{"compound": "SrPd2Sn2", "space_group": "I4/mmm", "method": "PBEsol+DMFT", "electronic heat capacity coefficient [mJ/(mol K²)]": 6.445}
{"compound": "tetragonal zirconium titanium tungsten silicide (ZrTiW2Si2)", "space_group": "P4mm", "method": "PBEsol+DMFT", "electronic heat capacity coefficient [mJ/(mol K²)]": 9.990}
{"compound": "rock-salt TiN", "space_group": "Fm-3m", "system": "+1% biaxial strain in the (001) plane", "method": "PBEsol+DMFT", "electronic heat capacity coefficient [mJ/(mol K²)]": 2.382, "experiment": "unstrained TiN (Fm-3m): Sommerfeld coefficient = 2.5 mJ/(mol K²) (low-temperature specific heat)"}
{"compound": "Hf2Ir2CoNiAl2", "space_group": "P-4m2", "system": "+2% uniaxial strain along [100], other dimensions held", "method": "PBEsol+DMFT", "electronic heat capacity coefficient [mJ/(mol K²)]": 23.840}
{"compound": "cubic intermetallic Ti6IrNi", "space_group": "Pm-3", "method": "PBEsol+DMFT", "electronic heat capacity coefficient [mJ/(mol K²)]": 34.840}
{"compound": "orthorhombic Hf2VC2N", "space_group": "Imm2", "method": "PBEsol+DMFT", "electronic heat capacity coefficient [mJ/(mol K²)]": 7.608}
{"compound": "tetragonal iron germanide (Fe7Ge)", "space_group": "I4/mmm", "method": "PBEsol+DMFT", "electronic heat capacity coefficient [mJ/(mol K²)]": 176.88}
{"compound": "tetragonal yttrium titanium bismuth oxide (YTi2BiO6)", "space_group": "I4mm", "method": "PBEsol+DMFT", "electronic heat capacity coefficient [mJ/(mol K²)]": 52.72}
{"compound": "hexagonal Ti3Ir3Ge2Si", "space_group": "P-62m", "method": "PBEsol+DMFT", "electronic heat capacity coefficient [mJ/(mol K²)]": 24.579}
{"compound": "CoCu7", "space_group": "Fm-3m", "method": "PBEsol+DMFT", "remark": "not the ground state", "electronic heat capacity coefficient [mJ/(mol K²)]": 36.776}
{"compound": "tetragonal LaCo2GeSi", "space_group": "I4mm", "method": "PBEsol+DMFT", "electronic heat capacity coefficient [mJ/(mol K²)]": 10.850}
{"compound": "tetragonal intermetallic Co2NiGa3(110) surface", "space_group": "P4/mmm", "system": "7.9 Å thin film", "method": "PBEsol+DMFT", "electronic heat capacity coefficient [mJ/(mol K²)]": 22.806}
{"compound": "Co8N", "space_group": "Fm-3m", "method": "PBEsol+DMFT", "electronic heat capacity coefficient [mJ/(mol K²)]": 158.94}
{"compound": "tetragonal barium iridium copper oxide (Ba2IrCuO6)", "space_group": "I4/m", "system": "+3% (100) biaxial strain", "method": "PBEsol+DMFT", "electronic heat capacity coefficient [mJ/(mol K²)]": 59.71}
{"compound": "hexagonal Ti4InN2S", "space_group": "P-6m2", "system": "+2.4% (11-20) biaxial strain", "method": "PBEsol+DMFT", "electronic heat capacity coefficient [mJ/(mol K²)]": 12.608}
{"compound": "A15 V3Au", "system": "uniaxial ε_[110] = +2%, ε_⊥ = 0", "method": "PBEsol+DMFT", "electronic heat capacity coefficient [mJ/(mol K²)]": 39.576}